DFT results

Li₃Sc₃ZrSe₈ in R-3m
functional: DFT (r2SCAN)
heat capacity at 50 K and constant volume: 105 J/(mol K)
heat capacity at 100 K and constant volume: 243 J/(mol K)
heat capacity at 200 K and constant volume: 332 J/(mol K)
heat capacity at 298 K and constant volume: 354 J/(mol K)
heat capacity at 600 K and constant volume: 369 J/(mol K)
heat capacity at 1000 K and constant volume: 372 J/(mol K)

Bi(SeO3)Cl in P212121
functional: DFT (r2SCAN)
heat capacity at 50 K and constant volume: 39.6 J/(mol K)
heat capacity at 100 K and constant volume: 73.2 J/(mol K)
heat capacity at 200 K and constant volume: 106.2 J/(mol K)
heat capacity at 298 K and constant volume: 123.0 J/(mol K)
heat capacity at 600 K and constant volume: 141.0 J/(mol K)
heat capacity at 1000 K and constant volume: 146.4 J/(mol K)

SnNbS2 in P63/mmc
functional: DFT (r2SCAN)
heat capacity at 50 K and constant volume: 26.8 J/(mol K)
heat capacity at 100 K and constant volume: 50.8 J/(mol K)
heat capacity at 200 K and constant volume: 78.8 J/(mol K)
heat capacity at 298 K and constant volume: 89.2 J/(mol K)
heat capacity at 600 K and constant volume: 96.8 J/(mol K)
heat capacity at 1000 K and constant volume: 98.8 J/(mol K)

AgBi2F12 in P-1
functional: r2SCAN+rVV10
heat capacity at 50 K and constant volume: 94 J/(mol K)
heat capacity at 100 K and constant volume: 184 J/(mol K)
heat capacity at 200 K and constant volume: 276 J/(mol K)
heat capacity at 298 K and constant volume: 318 J/(mol K)
heat capacity at 600 K and constant volume: 357 J/(mol K)
heat capacity at 1000 K and constant volume: 368 J/(mol K)

CaAs₂ in P2₁/m
functional: DFT (r2SCAN)
heat capacity at 50 K and constant volume: 24.0 J/(mol K)
heat capacity at 100 K and constant volume: 50.7 J/(mol K)
heat capacity at 200 K and constant volume: 67.2 J/(mol K)
heat capacity at 298 K and constant volume: 71.1 J/(mol K)
heat capacity at 600 K and constant volume: 73.8 J/(mol K)
heat capacity at 1000 K and constant volume: 74.4 J/(mol K)

NaEuAsS4 in Ama2
functional: DFT (r2SCAN)
heat capacity at 50 K and constant volume: 54.6 J/(mol K)
heat capacity at 100 K and constant volume: 104.3 J/(mol K)
heat capacity at 200 K and constant volume: 146.3 J/(mol K)
heat capacity at 298 K and constant volume: 160.3 J/(mol K)
heat capacity at 600 K and constant volume: 170.8 J/(mol K)
heat capacity at 1000 K and constant volume: 172.9 J/(mol K)

BaMg₅Bi₄ in P-3m1
functional: r2SCAN+rVV10
heat capacity at 50 K and constant volume: 112 J/(mol K)
heat capacity at 100 K and constant volume: 183 J/(mol K)
heat capacity at 200 K and constant volume: 228 J/(mol K)
heat capacity at 298 K and constant volume: 239 J/(mol K)
heat capacity at 600 K and constant volume: 247 J/(mol K)
heat capacity at 1000 K and constant volume: 248 J/(mol K)

In₅Bi₃ in I4/mcm
functional: r2SCAN+rVV10
heat capacity at 50 K and constant volume: 153.6 J/(mol K)
heat capacity at 100 K and constant volume: 185.6 J/(mol K)
heat capacity at 200 K and constant volume: 196.0 J/(mol K)
heat capacity at 298 K and constant volume: 197.6 J/(mol K)
heat capacity at 600 K and constant volume: 199.2 J/(mol K)
heat capacity at 1000 K and constant volume: 199.2 J/(mol K)

CaRh₂P₂ in I4/mmm
functional: DFT (r2SCAN)
heat capacity at 50 K and constant volume: 21.5 J/(mol K)
heat capacity at 100 K and constant volume: 63.0 J/(mol K)
heat capacity at 200 K and constant volume: 101.5 J/(mol K)
heat capacity at 298 K and constant volume: 113.0 J/(mol K)
heat capacity at 600 K and constant volume: 121.5 J/(mol K)
heat capacity at 1000 K and constant volume: 123.5 J/(mol K)

ZnBeTe₂ in Cm
functional: r2SCAN+rVV10
heat capacity at 50 K and constant volume: 32.8 J/(mol K)
heat capacity at 100 K and constant volume: 58.8 J/(mol K)
heat capacity at 200 K and constant volume: 81.2 J/(mol K)
heat capacity at 298 K and constant volume: 89.6 J/(mol K)
heat capacity at 600 K and constant volume: 96.8 J/(mol K)
heat capacity at 1000 K and constant volume: 98.8 J/(mol K)

MnGa₂MoO₆ in C2/c
functional: r2SCAN+U
heat capacity at 50 K and constant volume: 24 J/(mol K)
heat capacity at 100 K and constant volume: 76 J/(mol K)
heat capacity at 200 K and constant volume: 149 J/(mol K)
heat capacity at 298 K and constant volume: 189 J/(mol K)
heat capacity at 600 K and constant volume: 231 J/(mol K)
heat capacity at 1000 K and constant volume: 242 J/(mol K)

ordered Ba₀.₂Sr₀.₈Te in I4/mmm
functional: r2SCAN+rVV10
heat capacity at 50 K and constant volume: 28.4 J/(mol K)
heat capacity at 100 K and constant volume: 42.6 J/(mol K)
heat capacity at 200 K and constant volume: 47.8 J/(mol K)
heat capacity at 298 K and constant volume: 49.0 J/(mol K)
heat capacity at 600 K and constant volume: 49.6 J/(mol K)
heat capacity at 1000 K and constant volume: 49.8 J/(mol K)